r2SCAN+rVV10 shifted to the HSE06 gap gives ordered Rb0.5Na0.5InBr4 [No. 119] a n∞ of 1.73, an ε_inf of 2.98, a refractive index at 589 nm of 1.77, a zero-frequency electronic birefringence Δn(0) of 0.074, an optical birefringence at 589 nm of 0.087 and a Vd of 23.
r2SCAN+rVV10 shifted to the HSE06 gap predicts that C12H12BrP [No. 12] has a n∞ of 1.82, an ε_inf of 3.32, a refractive index at 589 nm of 1.88, a zero-frequency electronic birefringence Δn(0) of 0.215, an optical birefringence at 589 nm of 0.242 and a Vd of 20.
r2SCAN+rVV10 shifted to the HSE06 gap predicts that ordered Cs0.5Rb0.5GdTe2 [No. 187] has a n∞ of 2.49, an ε_inf of 6.20, a refractive index at 589 nm of 2.84, a zero-frequency electronic birefringence Δn(0) of 0.134, an optical birefringence at 589 nm of 0.308 and a photon energy hν at the 1 per micron onset of direct absorption of 2.32 eV.
r2SCAN+rVV10 shifted to the HSE06 gap predicts that K2TiSb2S6 [No. 12] has a n∞ of 3.41, an ε_inf of 11.6, a zero-frequency electronic birefringence Δn(0) of 1.352, an optical birefringence at 589 nm of 1.182 and a photon energy hν at the 1 per micron onset of direct absorption of 1.21 eV.
r2SCAN+rVV10 shifted to the HSE06 gap gives C8H12BrN3O3S [No. 4] a n∞ of 1.76, an ε_inf of 3.10, a refractive index at 589 nm of 1.80, a zero-frequency electronic birefringence Δn(0) of 0.215, an optical birefringence at 589 nm of 0.250 and a Vd of 26.
r2SCAN+rVV10 shifted to the HSE06 gap gives C14H12Cl2N2 [No. 14] a n∞ of 1.94, an ε_inf of 3.76, a refractive index at 589 nm of 2.09, a zero-frequency electronic birefringence Δn(0) of 0.442, an optical birefringence at 589 nm of 0.625 and a Vd of 5.7.
r2SCAN+rVV10 shifted to the HSE06 gap predicts that KBa2Br5 [No. 71] has a n∞ of 1.74, an ε_inf of 3.04, a refractive index at 589 nm of 1.78, a zero-frequency electronic birefringence Δn(0) of 0.036, an optical birefringence at 589 nm of 0.040 and a Vd of 32.
r2SCAN shifted to the HSE06 gap predicts that PbGaNbO5 [C2/c] has a n∞ of 2.22, an ε_inf of 4.94, a refractive index at 589 nm of 2.31, a zero-frequency electronic birefringence Δn(0) of 0.072, an optical birefringence at 589 nm of 0.082 and a Vd of 19.
r2SCAN+rVV10 shifted to the HSE06 gap gives C15H17FN2O2 [No. 2] a n∞ of 1.75, an ε_inf of 3.07, a refractive index at 589 nm of 1.80, a zero-frequency electronic birefringence Δn(0) of 0.316, an optical birefringence at 589 nm of 0.371 and a Vd of 19.
r2SCAN+rVV10 shifted to the HSE06 gap predicts that NaTl2AsCl6 [No. 148] has a n∞ of 2.07, an ε_inf of 4.29, a refractive index at 589 nm of 2.15, a zero-frequency electronic birefringence Δn(0) of 0.006, an optical birefringence at 589 nm of 0.003 and a Vd of 18.
r2SCAN+rVV10 shifted to the HSE06 gap gives beta-KBiP2Se6 a n∞ of 2.82, an ε_inf of 7.94, a refractive index at 589 nm of 3.18, a zero-frequency electronic birefringence Δn(0) of 0.081, an optical birefringence at 589 nm of 0.092 and a photon energy hν at the 1 per micron onset of direct absorption of 2.67 eV.
r2SCAN+U shifted to the HSE06 gap gives Sr2FeNpO6 [No. 14] a n∞ of 2.21, an ε_inf of 4.87, a refractive index at 589 nm of 2.41, a zero-frequency electronic birefringence Δn(0) of 0.066, an optical birefringence at 589 nm of 0.180 and a photon energy hν at the 1 per micron onset of direct absorption of 2.29 eV.